According to r2SCAN with HSE06 band edges, a Na-site vacancy (V_Na) in Na2PtH6 (space group No. 225) (remark: further charges may be stable) has a transition level ε(0/-1) measured from the VBM of 2.03 eV and a transition level ε(0/-1) measured down from the CBM of 2.58 eV.
At the r2SCAN with HSE06 band edges level, F substituting for S (F_S) in CuInSeS (space group No. 9) shows a transition level ε(+1/0) measured from the VBM of 0.99 eV and a transition level ε(+1/0) measured down from the CBM of 0.01 eV.
According to HSE06 hybrid DFT, Cr substituting for Zr (Cr_Zr) in Th3P4-type Zr3N4 has a transition level ε(0/-1) measured from the VBM of 0.21 eV, a transition level ε(0/-1) measured down from the CBM of 1.36 eV, a transition level ε(-1/-2) measured from the VBM of 1.53 eV and a transition level ε(-1/-2) measured down from the CBM of 0.03 eV.
At the r2SCAN meta-GGA level, a Li interstitial defect (Li_i) in melt-quenched amorphous Al0.2857Mg0.1429O0.5714 (averaged over sites) (remark: the same calculation in HSE06 failed its lab check; a learned potential made the glass) shows a transition level ε(+1/0) measured from the VBM of 4.16 eV.